DFT results

| compound | symmetry | functional | result |
|---|---|---|---|
| NiZnAs | F4̄3m | DFT (r2SCAN) | cell volume 177.3 Å³; number of atoms in the cell 12 |
| CeAu₅Cd | I4̄m2 | DFT (r2SCAN) | cell volume 284.3 Å³; number of formula units Z 2 |
| Zr₁₅VO₃₂ | P1 | DFT (r2SCAN) | cell volume 560.6 Å³; number of atoms in the cell 48 |
| Sr₂AgAuO₄ | C2/m | DFT (PBEsol) | cell volume (16 atoms) 245.1 Å³ |